Calculated properties

PET-OMat-S (machine-learned potential) gives Al8P5As3 (Amm2) a unit-cell volume of 698.5 Å³, a number of atoms in the cell of 32 and a volume per atom of 21.83 Å³.
r2SCAN+rVV10 predicts that Nb$_{14}$C$_{6}$NTe$_{7}$Se$_{7}$ (P3, No. 143) has a unit-cell volume of 646.4 Å³ and a number of formula units Z of 1.
r2SCAN gives Se (P3$_{1}$21, No. 152) (remark: doubtful: it relaxed to a cell whose proportions differ from the given one's by over 8%) a unit-cell volume (3 atoms) of 87.01 Å³.
r2SCAN predicts that RbY$_{2}$TlS$_{4}$ (P$\bar{6}$m2, No. 187) has a unit-cell volume (8 atoms) of 214.2 Å³ and a volume per atom of 26.78 Å³.
HSE06 predicts that Hf$_{3}$Zr$_{3}$AuSn (R3, No. 146) has a unit-cell volume (hexagonal axes, 24 atoms) of 510.2 Å³ and a volume per atom of 21.26 Å³.
r2SCAN gives AgInSiS4 (I-4) a unit-cell volume (Z = 2) of 338.9 Å³.
r2SCAN+rVV10 predicts that Ga$_{2}$BiSb (P$\bar{4}$m2, No. 115) has a unit-cell volume of 119.7 Å³, a number of atoms in the cell of 4 and a volume per atom of 29.92 Å³.
HSE06+D3 gives BiCdO$_{2}$Br (Amm2, No. 38) a unit-cell volume of 193.4 Å³ and a number of formula units Z of 2.